Formula; Symmetry; Case; Theory; Calculated smallest valence-to-conduction band gap at the same k-point [eV]
tetragonal Al1 B1 P2; P4̄m2, #115; +1% biaxial (001) strain at constant perpendicular cell length; MS2; 1.274
monoclinic Cs1 I4 K2 Na1; P2/m, #10; -; DFT-LDA; 3.434
triclinic B2 In1 N5 Sc2; P1̄, #2; -; HSE; 2.490
monoclinic Cl8 Hg2 Pd1 Rb2; C2/m, #12; [010], [001] shear strain component = +0.75%; r²SCAN; 2.041